compound & symmetry & functional & bulk modulus [GPa] \\
\hline
cubic Fe$_{3}$Pd & Fm$\bar{3}$m & r²SCAN & 179 \\
trigonal ScZnPS & P3m1 & r²SCAN & 87 \\